MACE-MPA-0 (machine-learned potential) run on PdIr3Si8 [Cmmm] finished: unit-cell volume (24 atoms) = 379.4 Å³
r²SCAN run on Ag2SnWO6 [No. 146] finished: cell volume (hexagonal axes, 30 atoms) = 409.9 Å³
PBEsol run on rock-salt TbAs finished: conventional cell volume (8 atoms) = 191.0 Å³, volume per atom = 23.87 Å³
HSE06 run on ScTiAg2 [No. 51] (remark: doubtful) finished: conventional cell volume = 152.4 Å³, number of formula units Z = 2
r²SCAN run on CaHfO3 [No. 148] finished: unit cell volume (hexagonal axes) = 404.7 Å³, number of formula units Z = 6, volume per atom = 13.49 Å³
rMS-RPBEl run on ordered FeTe0.5Se0.5S [No. 6] finished: cell volume V (6 atoms) = 98.20 Å³
r²SCAN run on Pd2Cu3Cd4In [No. 166] finished: unit-cell volume (hexagonal axes) = 489.9 Å³, number of atoms in the cell = 30
PET-OMat-S+D3(BJ) (machine-learned potential) run on MgAl2Se4 [No. 121] finished: volume of the conventional unit cell (14 atoms) = 342.7 Å³
LDA run on CaMg5N4 [C2] finished: volume of the unit cell = 255.2 Å³, number of atoms in the cell = 20
PET-OMat-S (machine-learned potential) run on SnGeS2 [No. 8] finished: unit cell volume = 187.1 Å³, number of formula units Z = 2, volume per atom = 23.38 Å³
PBEsol run on ScAlN2 [No. 10] finished: conventional cell volume = 117.5 Å³, number of formula units Z = 3
r²SCAN run on SrWF6 [No. 12] (remark: doubtful: it relaxed to a cell whose proportions differ from the given one's by over 8%) finished: volume of the conventional unit cell = 226.0 Å³, number of formula units Z = 2
MACE-MPA-0+D3(BJ) (machine-learned potential) run on 3R-WS2 [No. 160] finished: unit-cell volume (hexagonal axes) = 159.1 Å³, number of formula units Z = 3
MS0 run on MgSe2 [No. 12] (remark: doubtful: it relaxed to a cell whose proportions differ from the given one's by over 8%) finished: cell volume = 148.8 Å³, number of formula units Z = 2, volume per atom = 24.81 Å³
r²SCAN run on CdZn2S3 [No. 44] finished: unit cell volume (12 atoms) = 256.0 Å³
r2SCAN+rVV10 run on Ni5AuIn9 [No. 157] finished: conventional cell volume (Z = 1) = 271.0 Å³